Calculated properties

r2SCAN meta-GGA gives La2Cu2Al (Immm) an ε″ (interband, 0.5 eV) of 68, an ε″ (interband, 0.75 eV) of 52, an ε″ (interband, 1 eV) of 39, an ε″ (interband, 1.25 eV) of 41, an ε″ (interband, 1.5 eV) of 31 and an ε″ (interband, 2 eV) of 19.

r2SCAN meta-GGA predicts that PdAg5Au4 (P4/mmm, No. 123) has an ε″ (interband, 3 eV) of 6.8 and an ε″ (interband, 5 eV) of 4.4.

r2SCAN meta-GGA predicts that Zr4RhAl (I422) has an ε″ (interband, 3 eV) of 14 and an ε″ (interband, 5 eV) of 10.

r2SCAN meta-GGA gives Sc4GeSe3 (Cmmm, No. 65) an ε″ (interband, 3 eV) of 6.9 and an ε″ (interband, 5 eV) of 8.1.

r2SCAN meta-GGA gives La3Mg4In4 (Immm, No. 71) an ε″ (interband, 3 eV) of 9.0 and an ε″ (interband, 5 eV) of 4.7.

r2SCAN meta-GGA predicts that MoPt4Cu (C2/m) has an ε″ (interband, 3 eV) of 18 and an ε″ (interband, 5 eV) of 6.6.

r2SCAN meta-GGA gives Ti2V2Ni (I4/mmm) an ε″ (interband, 0.5 eV) of 102, an ε″ (interband, 0.75 eV) of 69, an ε″ (interband, 1 eV) of 51, an ε″ (interband, 1.25 eV) of 37, an ε″ (interband, 1.5 eV) of 31 and an ε″ (interband, 2 eV) of 23.

r2SCAN meta-GGA predicts that CaLa2Cu2Zn2Si4 (Immm, No. 71) has an ε″ (interband, 0.5 eV) of 32, an ε″ (interband, 0.75 eV) of 30, an ε″ (interband, 1 eV) of 24, an ε″ (interband, 1.25 eV) of 20, an ε″ (interband, 1.5 eV) of 18 and an ε″ (interband, 2 eV) of 20.